Calculated properties

crystal	symmetry	case	method	remark	result
TiNbMoIr	F-43m	-	PBEsol	-	lowest zone-center optical phonon frequency (negative if imaginary) 182.4 cm^-1
tetragonal YPO₄	-	Mg_Y	r2SCAN with HSE06 band edges	further charges may be stable	N_unpaired (q = 0) 1; N_unpaired (q = -1) 0.00
trigonal Ga₄Al₄TeSe₇	P3m1	uniaxial ε_[11-20] = +2%, ε⊥ = 0	HSE06+D3(BJ)	-	calculated minimum vertical band gap 1.767 eV; strain energy Es 3.009 meV atom⁻¹; uniaxial normal stress (compression negative) 1.942 GPa
monoclinic LaVO₄	P2₁/c	native vanadium interstitial, at the chemical potential limit most favorable to the defect	r2SCAN with HSE06 band edges	-	energy of formation for net charge -1 with the electron chemical potential at the VBM 7.17 eV
rhombohedral PbCo₂(AsO₄)₂	R-3	-	HSE06	-	max abs(m) in Co atomic spheres 2.63 Bohr magnetons
LaZrGa	P4/nmm	-	r²SCAN	-	5d orbital population per La atom (occupied states) 2.2; occupied La 5d band center relative to the Fermi level -1.26 eV; 4f orbital population per La atom (occupied states) 0.1; occupied La 4f band center relative to the Fermi level -0.88 eV; 4d orbital population per Zr atom (occupied states) 3.0; occupied Zr 4d band center relative to the Fermi level -1.27 eV
Sm2Mo2C3	C2/m	(110) surface, 9.8 Å film	PBEsol	-	surface energy 1.88 J m⁻²
tetragonal ScTiCu₄ZnAl	P4/mmm	-	r²SCAN	-	magnitude of CQ(Al) 1.38 MHz; highest-frequency Al NQR line 0.413 MHz
tetragonal ScNb₂	I4/mmm	-	r²SCAN	-	elastic stiffness constant C11 177 GPa; elastic stiffness constant C12 76.2 GPa; elastic stiffness constant C13 69.1 GPa; elastic stiffness constant C33 156 GPa; elastic stiffness constant C44 16.1 GPa; elastic stiffness constant C66 63.2 GPa
Cs2TeS2	Cmc21	-	DD-RSH-CAM with spin-orbit coupling	-	calculated energy band gap 2.78 eV
monoclinic Ca₆Sb₃P	P2₁/c	121Sb Mössbauer spectroscopy	r2SCAN+rVV10	-	site-averaged isomer shift δIS (rel. to InSb) 1.32 mm/s
Ag2Ru2O7	C2/m	-	r²SCAN	-	electron effective mass at 6° from [10−1] 4.0 m_e; electron effective mass at 13° from [101] 5.1 m_e; electron effective mass along the b axis 11 m_e